Q: What does r²SCAN give for Mg3PtAg2 [P-3m1]?
A: The real relative permittivity (n² − k²) at 633 nm is -14 and the imaginary part of the dielectric function at 633 nm is 11.

Task: estimate the r²SCAN result for Sc3NiRu2In3 [P-62m].
Answer: real relative permittivity (n² − k²) at 633 nm 0.48 and imaginary part of the dielectric function at 633 nm 17

Q: What does r²SCAN give for Pt$_3$LaSi [#99]?
A: The real relative permittivity (n² − k²) at 633 nm is -4.8 and the imaginary part of the dielectric function at 633 nm is 16.

Q: What does r²SCAN give for Al$_9$Ir$_3$La$_2$ [#63]?
A: The real relative permittivity (n² − k²) at 633 nm is 18 and the imaginary part of the dielectric function at 633 nm is 17.

Task: estimate the r²SCAN result for Ti$_2$HfN$_3$ [#71].
Answer: real relative permittivity (n² − k²) at 633 nm -9.8 and imaginary part of the dielectric function at 633 nm 2.8

Task: estimate the r²SCAN result for Sn$_2$In$_2$Sr$_3$ [#12].
Answer: real relative permittivity (n² − k²) at 633 nm 7.6 and imaginary part of the dielectric function at 633 nm 15

Task: estimate the r²SCAN result for V5Al3 [I4/mmm].
Answer: real relative permittivity (n² − k²) at 633 nm 2.4 and imaginary part of the dielectric function at 633 nm 24

Task: estimate the r²SCAN result for GaIn$_7$Ba$_2$ [#115].
Answer: real relative permittivity (n² − k²) at 633 nm -0.82 and imaginary part of the dielectric function at 633 nm 25

Q: What does r²SCAN give for BiSnLa$_6$ [#123]?
A: The real relative permittivity (n² − k²) at 633 nm is -9.1 and the imaginary part of the dielectric function at 633 nm is 17.

Task: estimate the r²SCAN result for PtRuMnHf [#216].
Answer: real relative permittivity (n² − k²) at 633 nm 4.0 and imaginary part of the dielectric function at 633 nm 18

Task: estimate the r²SCAN result for In$_2$PdLa [#63].
Answer: real relative permittivity (n² − k²) at 633 nm -1.8 and imaginary part of the dielectric function at 633 nm 25

Q: What does r²SCAN give for Li13Sn5 [P-3m1]?
A: The real relative permittivity (n² − k²) at 633 nm is 0.99 and the imaginary part of the dielectric function at 633 nm is 11.

Task: estimate the r²SCAN result for Zn$_4$Au$_4$Ag [#87].
Answer: real relative permittivity (n² − k²) at 633 nm -16 and imaginary part of the dielectric function at 633 nm 13

Q: What does r²SCAN give for NdCeN$_2$ [#166]?
A: The real relative permittivity (n² − k²) at 633 nm is 3.1 and the imaginary part of the dielectric function at 633 nm is 9.6.

Q: What does r²SCAN give for Ga$_3$Ni$_2$Y [#191]?
A: The real relative permittivity (n² − k²) at 633 nm is -5.3 and the imaginary part of the dielectric function at 633 nm is 18.

Task: estimate the r²SCAN result for GaIn$_6$ [#12].
Answer: real relative permittivity (n² − k²) at 633 nm -36 and imaginary part of the dielectric function at 633 nm 21

Q: What does r²SCAN give for Au$_2$Mg$_3$Y$_2$ [#12]?
A: The real relative permittivity (n² − k²) at 633 nm is -9.6 and the imaginary part of the dielectric function at 633 nm is 15.

Q: What does r²SCAN give for Ba2Pd3PtGa4 [P-4m2]?
A: The real relative permittivity (n² − k²) at 633 nm is -9.8 and the imaginary part of the dielectric function at 633 nm is 11.

Q: What does r²SCAN+rVV10 give for ZnCa$_2$Sb [#38]?
A: The real relative permittivity (n² − k²) at 633 nm is 14 and the imaginary part of the dielectric function at 633 nm is 18.

Q: What does r²SCAN give for La6ScZn5 [Cmmm]?
A: The real relative permittivity (n² − k²) at 633 nm is -7.4 and the imaginary part of the dielectric function at 633 nm is 20.

Task: estimate the r²SCAN result for Hf3CSb [Cmcm].
Answer: real relative permittivity (n² − k²) at 633 nm 1.2 and imaginary part of the dielectric function at 633 nm 17

Q: What does r²SCAN give for Pt$_4$Mg [#87]?
A: The real relative permittivity (n² − k²) at 633 nm is -5.5 and the imaginary part of the dielectric function at 633 nm is 35.

Q: What does r²SCAN give for IrCo$_2$Ti$_6$ [#71]?
A: The real relative permittivity (n² − k²) at 633 nm is 4.6 and the imaginary part of the dielectric function at 633 nm is 31.

Task: estimate the r²SCAN result for SrCaPd4In2 [P-6m2].
Answer: real relative permittivity (n² − k²) at 633 nm -2.2 and imaginary part of the dielectric function at 633 nm 7.1

Task: estimate the r²SCAN+rVV10 result for SnTl$_4$Se$_3$ [#140].
Answer: real relative permittivity (n² − k²) at 633 nm 21 and imaginary part of the dielectric function at 633 nm 17

Task: estimate the r²SCAN result for Au$_5$Y$_4$Ba [#123].
Answer: real relative permittivity (n² − k²) at 633 nm -3.5 and imaginary part of the dielectric function at 633 nm 6.3

Task: estimate the r²SCAN result for Mo$_2$Nb$_2$Ta [#63].
Answer: real relative permittivity (n² − k²) at 633 nm -4.3 and imaginary part of the dielectric function at 633 nm 24

Q: What does r²SCAN give for V$_2$NiSe$_4$ [#12]?
A: The real relative permittivity (n² − k²) at 633 nm is 6.5 and the imaginary part of the dielectric function at 633 nm is 11.

Q: What does r²SCAN give for Zn$_4$Au$_2$Y [#65]?
A: The real relative permittivity (n² − k²) at 633 nm is -6.5 and the imaginary part of the dielectric function at 633 nm is 16.

Q: What does r²SCAN give for YSiB [P-6m2]?
A: The real relative permittivity (n² − k²) at 633 nm is 3.1 and the imaginary part of the dielectric function at 633 nm is 21.

Task: estimate the r²SCAN result for Pd8SbAs2 [C2/m].
Answer: real relative permittivity (n² − k²) at 633 nm -5.5 and imaginary part of the dielectric function at 633 nm 17

Q: What does r²SCAN give for In$_2$ZnHf$_4$ [#65]?
A: The real relative permittivity (n² − k²) at 633 nm is 5.5 and the imaginary part of the dielectric function at 633 nm is 24.